## VRbCl6 [F-43m, #216], on the lattice of KVCl6
HSE results
average nearest-neighbor distance ⟨d_NN⟩: 2.403 Å
Rb-site bond length averaged over the 12 nearest neighbours: 3.502 Å

## melt-quenched amorphous In–O (40 at.% In and 60 at.% O), substitutional Eu impurity at the In site (EuIn), mean over sites
HSE results
remark: this method failed its lab check; a learned potential made the glass; the carrier often lies away from the defect
ε(1+/0) − E_v: 0.58 eV
E_c − ε(1+/0): 1.54 eV

## Pd13Co2Ti2Hf3 [C2/m, #12]
PBEsol+DMFT at 600 K with a fixed double counting results
magnetic-ion share of the DMFT DOS at the gap edge where that share is smaller (0 if gapless or if a wide band sets the gap): 0.00 %

## t-HfO2(100)/cubic pyrochlore calcium pyroniobate (110), coincidence cell 2
r2SCAN+rVV10 with HSE06 band edges results
ΔE_v (HfO2 relative to Ca2Nb2O7): -1.72 eV
ΔE_c (HfO2 relative to Ca2Nb2O7): 1.66 eV

## perovskite PuSrO3
r2SCAN+U results
magnetic polarization J: 0.59 T

## Al3Sr3Ge2SbO14 [P321, #150], interstitial H atom (H_i), in the growth that favours it most
r2SCAN with HSE06 band edges results
formation energy (E_F = E_g/2): 0.70 eV

## Ga2ZnSTe2Se [P1, #1], -1.6% biaxial strain in the (100) plane
GGA-PBEsol results
remark: doubtful
static dielectric constant ε_0: 12.3

## K6Mn3Br14 [P3]
r2SCAN+U+rVV10 results
d_NN(Mn–Br): 2.48 Å
d_NN(K–Br): 3.20 Å

## Be15Pd2Li [P3m1, #156]
r²SCAN results
formation enthalpy: -0.20 eV/atom

## Ir2FeCr5N2 [I4/mmm, #139]
PBEsol+DMFT results
long-time d-shell moment in the paramagnet (maximum over sites): 1.048 Bohr magnetons
largest equal-time local magnetic moment of any d shell: 2.330 Bohr magnetons
m*/m_band: 2.080

## Zr3MnCs2O8 [R3m, #160]
r2SCAN+U results
magnitude of the Zr quadrupole coupling constant: 51.0 MHz
highest-frequency Zr NQR line: 15.3 MHz

## CuNi4Ca [P-6m2, #187]
r²SCAN results
worst-axis resistivity scaling figure of merit ρ_0 × λ: 14.1 ×10⁻¹⁶ Ω m²
spin polarisation of the current: 31 %

## Pb2EuS3 [P-3m1]
r2SCAN+rVV10 results
mean Bader basin volume V_Bader of Pb: 24.6 Å^3
mean Bader basin volume V_Bader of Eu: 19.8 Å^3
mean Bader basin volume V_Bader of S: 29.2 Å^3

## ZrTi2Sr3O9 [P-3m1, #164]
CAM-B3LYP results
theoretical min. direct gap: 7.095 eV
Voigt–Reuss–Hill shear modulus: 113.2 GPa
Hill-averaged Young's modulus: 282.4 GPa
elastic constant C11: 337.5 GPa
elastic constant C12: 112.5 GPa
elastic constant C13: 114.4 GPa

## β-VAgO3 [Cm, #8], substitutional W impurity at the vanadium site (W_V), site 2a at 0.42 0 0.64
HSE results
remark: further charges may be stable
ε(1+/0) − E_v: 1.82 eV
E_c − ε(1+/0): 1.03 eV

## WNiDyNaO6 (100) [P21, #4], terminated by O over O, O and Dy
r2SCAN+U results
remark: 4f moments left out
atom-projected moment m of the Ni atoms closest to the surface: 1.60 Bohr magnetons